Formula; Symmetry; Functional; Result
Ni2Ca2GeSi; P4mm; r2SCAN; "number of electrons in occupied 3p states per Si atom 3.6; occupied Si 3p band center relative to the Fermi level -2.95 eV"
RhNa2TeO6; R3; r2SCAN; "number of electrons in occupied 4d states per Rh atom 6.9; centre of gravity of the occupied Rh 4d states with respect to the top of the valence band -3.06 eV; number of electrons in occupied 5s states per Te atom 0.8; centre of gravity of the occupied Te 5s states with respect to the top of the valence band -10.00 eV; number of electrons in occupied 5p states per Te atom 1.3; centre of gravity of the occupied Te 5p states with respect to the top of the valence band -6.02 eV"
Np3NaRb2O12; R-3m; r2SCAN; "number of electrons in occupied 4p states per Rb atom 6.0; centre of gravity of the occupied Rb 4p states with respect to the top of the valence band -9.61 eV; number of electrons in occupied 6d states per Np atom 1.7; centre of gravity of the occupied Np 6d states with respect to the top of the valence band -3.54 eV; number of electrons in occupied 5f states per Np atom 3.5; centre of gravity of the occupied Np 5f states with respect to the top of the valence band -2.22 eV"
FeMnSi2O6; C2/c; r2SCAN+U; "number of electrons in occupied 3d states per Mn atom 5.2; centre of gravity of the occupied Mn 3d states with respect to the top of the valence band -2.26 eV; number of electrons in occupied 3d states per Fe atom 6.2; centre of gravity of the occupied Fe 3d states with respect to the top of the valence band -3.21 eV; number of electrons in occupied 3p states per Si atom 0.9; centre of gravity of the occupied Si 3p states with respect to the top of the valence band -6.09 eV"
AgSO4·H2O; P-1; r2SCAN; "number of electrons in occupied 2p states per O atom 4.9; centre of gravity of the occupied O 2p states with respect to the top of the valence band -3.71 eV"
Au4VHf; P4/mmm; r2SCAN; "number of electrons in occupied 5d states per Hf atom 3.2; occupied Hf 5d band center relative to the Fermi level -3.61 eV; number of electrons in occupied 3d states per V atom 3.8; occupied V 3d band center relative to the Fermi level -1.66 eV; number of electrons in occupied 5d states per Au atom 9.6; occupied Au 5d band center relative to the Fermi level -5.40 eV"
C13H16N2O4; P-1; r2SCAN+rVV10; "number of electrons in occupied 2p states per N atom 3.5; centre of gravity of the occupied N 2p states with respect to the top of the valence band -4.27 eV"
La2Pd2Ge3; Cmcm; r2SCAN; "number of electrons in occupied 5d states per La atom 2.2; occupied La 5d band center relative to the Fermi level -2.54 eV; number of electrons in occupied 4f states per La atom 0.2; occupied La 4f band center relative to the Fermi level -1.86 eV; number of electrons in occupied 4d states per Pd atom 9.2; occupied Pd 4d band center relative to the Fermi level -3.27 eV"